First-principles data

With r2SCAN meta-GGA, we obtain for Pb2SiO4 (C2/c) a formation energy of -2.05 eV atom⁻¹. In the lab, Pb2SiO4 (phase not stated) shows a formation enthalpy of -1369.8 kJ/mol (298 K).
Calculations on CaMg3Ag4 (P4/mmm) with r2SCAN meta-GGA yield a reflectivity at 450 nm of 82 %, a reflectivity at 550 nm of 85 %, a reflectivity at 633 nm of 85 % and a reflectivity at 650 nm of 85 %.
With HSE06 hybrid DFT, we obtain for the (100) surface of LaNi4In6 (I-42m) (10.0 Å film) a calculated band-gap energy of 0.00 eV.
With r2SCAN meta-GGA, we obtain for Y2PtAl3 (R-3m) an unscreened Drude ħω_p of 4.17 eV, a smallest eigenvalue of the unscreened plasma frequency tensor of 3.99 eV, a lowest plasmon energy of 15.14 eV, a −ε′/ε″ (633 nm) of 0.43, an absorptance averaged over the solar spectrum in the opaque limit of 38 % and a VLT (10 nm film) of 29 %.
With r2SCAN meta-GGA, we obtain for a Ga-site vacancy in amorphous GaO (atomic ratio Ga:O = 40:60) (mean over sites, Fermi level at the valence band's top, against α-Ga) (remark: the same calculation in HSE06 failed its lab check; a learned potential made the glass) an E_form for charge state -1 of 8.25 eV, an E_form for charge state -2 of 9.57 eV and an E_form for charge state -3 of 10.76 eV.
Calculations on cubic YMgPtZn (F-43m) with r2SCAN meta-GGA yield a reflectivity at 450 nm of 28 %, a reflectivity at 550 nm of 43 %, a reflectivity at 633 nm of 69 % and a reflectivity at 650 nm of 71 %.
With r2SCAN meta-GGA, we obtain for monoclinic Na3In(PO4)2 (C2/m) a static k value of 12.3.
Calculations on amorphous C3H (density 1.807 g/cm³) with r2SCAN+rVV10 (remark: a learned potential made the glass; this method failed its lab check; its conductivities tend to be low) yield a vibrational thermal conductivity at 600 K in the Allen–Feldman model of 1.67 W/mK.
Calculations on MgAl2S4 on HfS3 with HSE06 with r2SCAN's spin-orbit shift yield a calculated energy gap of the bottom layer of 1.94 eV and a calculated energy gap of the top layer of 3.02 eV.
With r2SCAN meta-GGA, we obtain for orthorhombic Pd4Au3 (Immm) a formation energy of -0.08 eV atom⁻¹.
With HSE06 hybrid DFT, we obtain for hexagonal PtV4S8 (P6_3/mmc) a maximum absolute local magnetic moment on V (atomic-sphere integration) of 1.32 μB.
With r2SCAN+rVV10, we obtain for HfTeSe (C2/m) (at 600 K) a lattice thermal conductivity along the a axis within a single 100 nm grain of 0.77 W/mK, an intragranular κ_lat along the b axis (grain size 100 nm) of 3.0 W/mK and a lattice thermal conductivity κL of an individual 100 nm crystallite along the c axis of 2.4 W/mK.
With r2SCAN meta-GGA, we obtain for Mg3MoN4 (Pmn21) an electronic contribution to the dielectric constant of 4.88, a phonon contribution to the static permittivity of 4.76, an index of refraction (n) of 2.21, a double refraction of 0.082, a R (below Eg) of 0.142 and an αe of 13.8 Å³ per formula unit.
With r2SCAN+rVV10, we obtain for triclinic C16H10Cu3N7S3 (P1) a G of 7.4 GPa, a modulus of elasticity in tension of 19.2 GPa, a Poisson ratio of 0.31, a ρ of 2.08 g/cm^3, a modulus of hydrostatic compression of 14.2 GPa and an AU of 1.8.
Calculations on conduction electrons in orthorhombic Au2O3 (gold sesquioxide) (Fdd2) with r2SCAN+SOC (remark: The undoped crystal's own electrons and holes change the coefficient by 10 μV/K or more up to 10¹⁸ per cm³ at 900 K, and the second set's often at heavier doping and lower temperature too. Those values hang on the gap, and on giving electrons and holes the same relaxation time. r2SCAN usually makes a gap too narrow. HSE06 gives these bands a gap of 2.47 eV) yield a S at carrier concentration 1e+18 cm⁻³ and T = 900 K of -704 μV K⁻¹, a S at carrier concentration 1e+19 cm⁻³ and T = 900 K of -540 μV K⁻¹, a S at carrier concentration 1e+20 cm⁻³ and T = 900 K of -345 μV K⁻¹ and a S at carrier concentration 1e+21 cm⁻³ and T = 900 K of -162 μV K⁻¹.
Calculations on Cd2GeS4 (I-42m) with HSE06 with spin-orbit coupling yield an Eg,dir − Eg (HSE06+SOC) of 0.13 eV and a HSE06 band gap reduction due to spin-orbit coupling of 0.00 eV.
With r2SCAN+rVV10, we obtain for tistarite (dititanium trioxide) a cell parameter a of 5.085 Å and a c of 13.723 Å. As measured, it has a = 5.139, c = 13.659 Å (D5_1).
With r2SCAN+U, we obtain for trigonal Zn2GaMoO5 (P3m1) a bulk elastic modulus of 179 GPa.
With r2SCAN+rVV10, we obtain for CsCd2NpBr8 (P-3) a calculated band-gap energy of 1.89 eV.
With r2SCAN+SOC, we obtain for tetragonal CoNiPt (I4mm) a mL(Ni) with spins along the c direction of 0.058 μB.
With HSEsol, we obtain for orthorhombic Bi2I4O13 (P2_12_12_1) a calculated band-gap energy of 4.45 eV.
Calculations on a vertical SnS/MoS2 heterostructure of monolayers with r2SCAN+rVV10 with HSE06 band edges (remark: this method failed a lab check: barrier for holes) yield a valence-band offset (bottom layer minus the top layer) of -0.988 eV.
With r2SCAN+rVV10 shifted to the HSE06 gap, we obtain for trigonal HfSeS (P3m1) a zero-frequency electronic refractive index of 2.93, an electronic contribution to the dielectric constant of 8.57, a refractive index at 589 nm of 3.47, a zero-frequency electronic birefringence Δn(0) of 0.465, a birefringence value (Δn) at λ = 589 nm of 0.798 and a photon energy hν at the 1 per micron onset of direct absorption of 2.45 eV. Experiment gives HfSeS (CdI2 type, P-3m1) an electronic permittivity of 9.8 (in the basal plane, 298 K, infrared reflectance).
Calculations on CaMn2O4-type manganomanganic oxide with r2SCAN+U yield a total magnetic moment per atom of 0.00 Bohr magnetons per atom. Measurements on Mn3O4 (spinel) find a saturation moment per atom of 0.264 μB (4 K).
With r2SCAN shifted to the HSE06 gap+SOC, we obtain for FrNaPo (P4/nmm) a calculated absorption onset energy minus bandgap of 0.24 eV, a photon energy hν at the 10 per micron onset of direct absorption of 2.71 eV, a direct-transition absorption coefficient α(589 nm) of 6.0 per μm and an ideal solar cell efficiency for a 0.5 μm thick absorber with direct absorption only of 25.2 %.
With r2SCAN+rVV10, we obtain for trigonal Ni3Bi2 (P-3m1) a Fermi-level DOS including spin-orbit effects of 0.89 per eV per atom.
With r2SCAN-L, we obtain for B2 PdAl (Pm-3m) a cell parameter a of 3.062 Å. Measurements on it find a = 3.036 Å (CsCl type, high-temperature form).
With r2SCAN meta-GGA, we obtain for tetragonal Mg2Zr2Ag (I4/mmm) a L* value of 82, an a* coordinate in CIELAB color space of 5, a CIELAB b* of -3 and a CIELAB chroma C* of 6.
Calculations on the (010) face of monoclinic Cu6ZnGa3 (P2_1/m) (slab: large) with the study of adsorption in BEEF-vdW (on RPBE's structures) yield a σ_BEEF-vdW(ΔE_ads(O)) of 0.29 eV, a σ_BEEF-vdW(ΔE_ads(S)) of 0.16 eV and a Bayesian error estimate (BEEF-vdW) for the difference in oxygen and sulfur adsorption energies of 0.28 eV.
With r2SCAN meta-GGA, we obtain for rhombohedral ordered K0.25Li0.75BO2 (R-3) an electron eff. mass (ab plane) of 0.83 m_e and an electron effective mass along the c axis of 0.68 m_e.
With r2SCAN+U, we obtain for monoclinic Co3FeO8 (Cc) an average volume per atom of 9.8 Å^3/atom.
With r2SCAN meta-GGA, we obtain for orthorhombic TbCu(SO4)(OH)3 (Pnma) (remark: 4f levels left out) a formation energy relative to the convex hull of 2 meV/atom, a ρ of 4.46 g/cm^3 and a total magnetic moment μ_tot excluding 4f electrons of 1 μB per formula unit.